Calculated properties

LaYRuPd (space group F-43m), 99Ru Mössbauer spectrum by r²SCAN => ruthenium isomer shift referenced to metallic ruthenium 0.05 mm/s, quadrupole coupling eQV_zz at the Ru site 0.00 mm/s
CsY2TlTe4 (space group P-6m2) by HSE06 => computed E_g (direct) 2.579 eV
Hf2Se3S (space group P-3m1), at 600 K by r2SCAN+rVV10 => lattice contribution to the thermal conductivity along a within one grain of size 100 nm 3.2 W/m-K, κ_L along b in a single 100 nm grain 3.2 W/m-K, c-axis κ_ph within one 100 nm crystallite 0.65 W/m-K
Ca2Ge7O16 (space group P-4b2, #117) by r²SCAN => axial strain ε_a (%) at a volume strain of 1% 0.37, relative change in cell parameter c (%) for a relative volume change of 1% 0.26
ScIrBi (space group F-43m, #216) by r²SCAN => imaginary part of the interband dielectric function at 3 eV 15, imaginary part of the interband dielectric function at 5 eV 12
Ba7Bi(O2)8 (space group P1, #1) by PBE0 => computed smallest direct band-gap energy E_g,dir 2.69 eV, density ρ 5.69 g/cm3, ΔE vs. competing phases 158 meV atom⁻¹
Sr4CeTh3P8 (space group R-3m, #166) by r2SCAN+rVV10 shifted to the HSE06 gap => long-wavelength index of refraction 3.43, high-frequency relative permittivity 11.8, index of refraction at 589 nm 3.19, optical anisotropy Δn in the long-wavelength limit 0.326, Δn(589 nm) 0.166, direct optical absorption onset E_onset at 1 μm⁻¹ 1.12 eV
K2AcUSe4 (space group P2/m) by r2SCAN+rVV10 => E_form -1.9 eV atom⁻¹